Simulation summary

beta-PbO [Pbcm], sheet, 3 layers by DFT (LDA) → cleavage energy 0.27 J/m²
NbSeTe [P6_3mc, #186], free-standing 2D crystal, 5-layer by PBE+D3(BJ) → cleavage energy 0.64 J/m²
ordered W0.25Mo0.75O3 [Amm2, #38], free-standing 2D crystal, thickness 1 layer by rev-vdW-DF2 → cleavage energy 0.27 J/m²
ZnCd3Se4 [I-42m], sheet, 5 layers by SevenNet-l3i5+D3(BJ) (machine-learned potential) → cleavage energy 0.47 J/m²
GeSSe [P3m1], sheet, 2 layers by PBE+D3(BJ) → cleavage energy 0.38 J/m²
Ge2Si [I4/mmm, #139], free-standing 2D crystal, thickness 1 layer by DFT (LDA) → cleavage energy 0.84 J/m²
W2MoS6 [Cm, #8], free-standing 2D crystal, 3-layer by PET-MAD-S 1.6+D3(BJ) (machine-learned potential) → cleavage energy 0.54 J/m²
ordered Hf0.75Zr0.25S2 [C2/m, #12], free-standing 2D crystal, 2-layer by PBE+D3(BJ) → cleavage energy 0.42 J/m²
Sb4AsTe4Br [Cm], sheet, 1 layer by MACE-MPA-0+D3(BJ) (machine-learned potential) → cleavage energy 0.43 J/m²
ordered AlSe0.5S0.5 [R3m, #160], free-standing 2D crystal, 3-layer by DFT (LDA) → cleavage energy 0.16 J/m²
epsilon-indium monoselenide, free-standing 2D crystal, 2-layer by PBE+D3(BJ) → cleavage energy 0.30 J/m²
In2SbI [P6_3mc, #186], free-standing 2D crystal, 3-layer by PBE+D3(BJ) → cleavage energy 0.25 J/m²
ordered Sn0.5Ge0.5Bi2Se4 [Cm, #8], free-standing 2D crystal, 2-layer by MACE-MPA-0+D3(BJ) (machine-learned potential) → cleavage energy 0.36 J/m²
ordered PtS0.5Te0.5 [R3m, #160], free-standing 2D crystal, 3-layer by DFT (LDA) → cleavage energy 0.66 J/m²
Zn2PBr [R3m, #160], free-standing 2D crystal, 2-layer by PBE+D3(BJ) → cleavage energy 0.32 J/m²
HfSSe [P3m1, #156], free-standing 2D crystal, 3-layer by PBE+D3(BJ) → cleavage energy 0.44 J/m²